Calculated properties

We ran r²SCAN+rVV10 shifted to the HSE06 gap on C6H9Cl3N2O5Sn in P-1 and found that its onset of direct absorption at 1 per μm is 5.15 eV, its computed onset above band gap is 1.07 eV, its onset of direct absorption at 10 per μm is 5.87 eV, its direct absorption at 589 nm is 0.00 per μm and its efficiency of an ideal solar cell 0.5 μm thick by direct absorption is 0.0 %. We ran r²SCAN+U shifted to the HSE06 gap on ordered Na0.5Li0.5NiF3 in R3 and found that its onset of direct absorption at 1 per μm is 6.43 eV, its computed onset above band gap is 0.17 eV, its onset of direct absorption at 10 per μm is 6.57 eV, its direct absorption at 589 nm is 0.00 per μm and its efficiency of an ideal solar cell 0.5 μm thick by direct absorption is 0.0 %. We ran r²SCAN+U shifted to the HSE06 gap on FeScF5 in P21/c and found that its onset of direct absorption at 1 per μm is 4.73 eV, its computed onset above band gap is 0.39 eV, its onset of direct absorption at 10 per μm is 7.87 eV, its direct absorption at 589 nm is 0.00 per μm and its efficiency of an ideal solar cell 0.5 μm thick by direct absorption is 0.0 %. We ran r²SCAN shifted to the HSE06 gap on Ba3LuB9O18 in P63/m and found that its onset of direct absorption at 1 per μm is 7.56 eV, its computed onset above band gap is 0.42 eV, its onset of direct absorption at 10 per μm is 8.30 eV, its direct absorption at 589 nm is 0.00 per μm and its efficiency of an ideal solar cell 0.5 μm thick by direct absorption is 0.0 %.